DFT results

| Formula | Space group | Functional | Result |
|---|---|---|---|
| hexagonal La6PdAl2 | P-62m | DFT (r2SCAN) | states at the Fermi level per eV per atom of its element (La 5d) 1.11; states at the Fermi level per eV per atom of its element (La 4f) 0.13; states at the Fermi level per eV per atom of its element (Pd 4d) 0.096; states at the Fermi level per eV per atom of its element (Al 3p) 0.66 |
| orthorhombic CoSbTe | Pmn2_1 | PBEsol + SOC | phonon-limited resistivity at 300 K 25 μΩ cm |
| monoclinic Ga2Al2NP3 | C2 | mBJ | calculated band gap 1.8 eV |
| trigonal LiHfSe2 | P-3m1 | r²SCAN+rVV10 | plasma frequency along a 5.12 eV; plasma frequency along b 5.12 eV; plasma frequency along c 1.86 eV; highest plasma frequency of any direction 5.12 eV |